Crystal, Space group, Case, Method, Remark, Result, experiment
LaS₆Sb₃, P2₁/m, -, r²SCAN+D4, -, G 17 GPa; Young's modulus (Y) 44 GPa, -
Cu₄Ge, P4/nbm, -, r²SCAN+SOC, doubtful, density of states within about 0.2 eV of the Fermi energy 0.247 states/eV per atom, -
F₁₀KY₃, Fm3̄m, T/K = 300, DFT (r2SCAN), -, upper cut-off frequency enclosing 50% of the integrated spectral thermal conductivity κ(ω) 57 cm^-1; upper cut-off frequency enclosing 90% of the integrated spectral thermal conductivity κ(ω) 160 cm^-1, -
Ba4MgSi2N6, Fddd, electrons, r²SCAN with spin–orbit coupling, -, absolute Seebeck coefficient S(T = 900 K) at doping level N = 1e+18 cm⁻³ -676 uV/K; absolute Seebeck coefficient S(T = 900 K) at doping level N = 1e+19 cm⁻³ -478 uV/K; absolute Seebeck coefficient S(T = 900 K) at doping level N = 1e+20 cm⁻³ -282 uV/K; absolute Seebeck coefficient S(T = 900 K) at doping level N = 1e+21 cm⁻³ -105 uV/K, -
ABW-type LiZnPO₄·H₂O(110), -, "H-terminated, with O, half a layer of Li₂H₄, O, O, H and ZnPO₂ beneath, from the bulk band edges", hybrid DFT (HSE06), -, valence band maximum below the vacuum level 7.96 eV, -
Sc₉Se₂, Cmc2₁, -, DFT (r2SCAN), -, Js 0.005 T; degree of spin polarisation at the Fermi energy 5 %, -
Bi₂Ca₂Se₅, P3̄m1, Ca_Bi, hybrid DFT (HSE06), -, transition level ε(0/−) measured from the VBM 0.01 eV; transition level ε(0/−) measured down from the CBM 1.43 eV, -
Co3Ni2, P-3m1, -, BEEF-vdW, doubtful: it includes the strain energy of another functional's geometry, E_form 0.03 eV per atom, -
O₂Te, Ima2, -, GW (G₀W₀@r²SCAN), -, calculated band-gap energy 4.51 eV, "O2Te (α, P41212): optical gap 3.75 eV"
B₂BaMoO₆, P1̄, -, r²SCAN+U, -, one-dimensional rms displacement of Ba atoms at 298 K 0.102 angstrom; one-dimensional rms displacement of Mo atoms at 298 K 0.074 angstrom; one-dimensional rms displacement of B atoms at 298 K 0.086 angstrom; one-dimensional rms displacement of O atoms at 298 K 0.113 angstrom, -
CuIrF6, P-1, -, DFT (r2SCAN), -, mean Cu on-site force constant 193 N/m; mean Ir on-site force constant 769 N/m; mean F on-site force constant 153 N/m, -
GaAlSeS, -, "sheet, two layers, turned 180°, Se over Se", PET-MAD-S 1.6+D3(BJ) (machine-learned potential), -, binding energy per unit area between the two layers 0.304 J/m2, -